Simulation summary

With r2SCAN meta-GGA, we obtain for Na₃PuV₂S₆ (sodium plutonium vanadium sulfide) (C2/m) a modulus of the Pu atomic spin moment with SO coupling of 4.08 μ_B, a modulus of the V atomic spin moment with SO coupling of 2.05 μ_B and a net spin moment with SOC of 8.85 μB per formula unit.